{"formula": "Sr₂Pd₆AlAs", "sg": "R3̄m", "xc": "r2SCAN meta-GGA", "Im ε_inter at ħω = 3 eV": 9.6, "Im ε_inter at ħω = 5 eV": 4.7}
{"formula": "ordered InTe₀.₅Se₀.₅", "sg": "P6̄m2", "case": "p-type conduction", "xc": "r2SCAN+SOC", "remark": "The undoped crystal's own electrons and holes change the coefficient by 10 μV/K or more up to 10¹⁸ per cm³ at 600 K and up to 10¹⁹ at 900 K, and the second set's often at heavier doping and lower temperature too. Those values, of which some even have their sign reversed, hang on the gap, and on giving electrons and holes the same relaxation time. r2SCAN usually makes a gap too narrow. HSE06 gives these bands a gap of 0.59 eV", "maximum power factor per unit relaxation time (PF/τ) at 300 K [×10¹⁰ W/(m K² s)]": 4.0, "maximum power factor per unit relaxation time (PF/τ) at 600 K [×10¹⁰ W/(m K² s)]": 8.8}
{"formula": "K₂O(111)/RbTmO₂(101̄4) junction", "xc": "r2SCAN+rVV10", "W_sep [J/m2]": 0.417, "smallest cross-interface atomic separation [Å]": 2.71, "interface dipole potential [eV]": -0.227}
{"formula": "ordered Hf₀.₅Ti₀.₅S₃", "sg": "Pm", "xc": "HSE06+SOC", "intrinsic electrical conductivity divided by the relaxation time at 900 K [×10¹⁸ per Ω m s]": 0.0011}